Calculated properties

| Compound | Space group | Method | Remark | Result |
|---|---|---|---|---|
| tetragonal ZnGa2Se2S2 | P-42m | r2SCAN+rVV10 | - | net moment per formula unit 0.00 μB |
| hexagonal Nb2Mn3Si | P63/mmc | DFT-r2SCAN | the magnetic order is undecided | total magnetic moment per formula unit 0.00 μB |
| Cu2Se3 | C2 | r2SCAN+rVV10 | - | magnetic moment 0.00 μB/formula unit |
| orthorhombic BaBr2 (barium dibromide) | Pbca | DFT-r2SCAN | - | total spin moment per formula unit 0.00 μB |
| CrNiSe2 | P-3m1 | AM05 | - | magnetic moment 2.32 μB per formula unit |
| B19 TiAu | Pmma | HISS | other calculations of this phase find no net moment | net magnetic moment 1.40 μB per formula unit |
| thiospinel CoRh2S4 | Fd-3m | DFT-r2SCAN | - | magnetic moment per formula unit 0.00 μB |
| rhombohedral Sr3As2O6 | R3c | DFT-r2SCAN | - | magnetic moment 0.00 μB/formula unit |
| Mn2CoRu | F-43m | DFT-r2SCAN | - | net moment per formula unit 2.62 μB |
| orthorhombic Mn2N (dimanganese nitride) | Pnnm | r2SCAN+SOC | another spin order may be lower | net magnetisation per formula unit 5.03 μB |
| tetragonal Y2PbO | P4/nmm | DFT-r2SCAN | - | total magnetic moment 0.00 μB/formula unit |
| Mg8GdIn4 | C2/m | PBE+U | - | magnetic moment per formula unit 0.00 μB |
| tetragonal La3Zn22 | I41/amd | r2SCAN+rVV10 | - | total magnetic moment 0.00 μB/formula unit |
| triclinic CoPt4Cu5 | P-1 | DFT-HSE06 | - | magnetic moment 2.94 μB per formula unit |
| NaLiSe | P4/nmm | DFT-r2SCAN | - | total magnetic moment 0.00 μB per formula unit |
| rhombohedral ScGeSe | R-3m | r2SCAN+rVV10 | - | magnetic moment 0.00 μB per formula unit |
| hexagonal Er3Pd2CuIn3 | P-62m | r2SCAN+rVV10 | 4f moments left out | total moment μ_tot 0.00 μB per formula unit |
| Li2ZnZr2N4 | P3m1 | DFT-HSE06 | - | total spin moment 0.00 μB/formula unit |
| monoclinic MoAs2O7 | P21/c | DFT-r2SCAN | - | net moment per formula unit 0.00 μB |
| PbCdF6 | R-3 | DFT-r2SCAN | - | total spin moment per formula unit 0.00 μB |
| Ca4RuO6 | R-3c | DFT-r2SCAN | other calculations of this phase find no net moment | net moment per formula unit 2.00 μB |
| orthorhombic Li2PbO3 (lithium metaplumbate) | Immm | DFT-r2SCAN | - | total spin moment per formula unit 0.00 μB |
| tetragonal Hf4CdIn10Al | P4mm | r2SCAN+rVV10 | - | total moment μ_tot 0.00 μB per formula unit |
| K2TlW2Mo2O12 | P-4m2 | DFT-r2SCAN | - | total spin moment 0.00 μB per formula unit |